Calculated properties

formula, space group, method, result, expt.
CaY2PtO6, #14, r2SCAN, optical dielectric constant 4.69; ε_0 − ε_∞ 15.1; refr. index 2.16; birefringence Δn 0.066; sub-gap reflectivity R 0.135; electronic polarizability α_e 16.7 Å³ per formula unit, -
VSiO(PO4)2, #130, r2SCAN+U and HSE06, optical dielectric constant 2.76; ε_0 − ε_∞ 2.58; refr. index 1.66; birefringence Δn 0.023; sub-gap reflectivity R 0.062; electronic polarizability α_e 13.7 Å³ per formula unit, -
orthorhombic LaYbO3, #62, r2SCAN and HSE06, optical dielectric constant 4.08; ε_0 − ε_∞ 25.6; refr. index 2.02; birefringence Δn 0.052; sub-gap reflectivity R 0.114; electronic polarizability α_e 8.93 Å³ per formula unit, -
isokite (CaMg(PO4)F), -, HSE06, optical dielectric constant 2.56; refr. index 1.60; birefringence Δn 0.029; sub-gap reflectivity R 0.053; electronic polarizability α_e 7.42 Å³ per formula unit, "refractive index = 1.594 (isokite, at 589 nm, monoclinic)"
Bi4V2O11, #2, HSE06, optical dielectric constant 5.22; refr. index 2.28; birefringence Δn 0.051; sub-gap reflectivity R 0.153; electronic polarizability α_e 34.8 Å³ per formula unit, "Bi2VO5.5 (alloy): refractive index = 2.4 (film, at 532 nm)"
wurtzite-stannite Cu2ZnGeS4, -, r2SCAN, optical dielectric constant 7.71; ε_0 − ε_∞ 2.09; refr. index 2.78; birefringence Δn 0.150; sub-gap reflectivity R 0.221; electronic polarizability α_e 24.5 Å³ per formula unit, "Cu2ZnGeS4 (phase not stated): electronic permittivity = 6.3 (Sellmeier extrapolation to infinite wavelength, spectroscopic ellipsometry), refractive index = 2.65 (at 886 nm, at photon energy 1.4 eV)"
Li2C2, Immm, r2SCAN, optical dielectric constant 3.14; ε_0 − ε_∞ 2.96; refr. index 1.77; birefringence Δn 0.218; sub-gap reflectivity R 0.077; electronic polarizability α_e 4.63 Å³ per formula unit, -
β-K2Te2, #194, HSE06, optical dielectric constant 4.27; refr. index 2.07; birefringence Δn 0.451; sub-gap reflectivity R 0.121; electronic polarizability α_e 20.2 Å³ per formula unit, -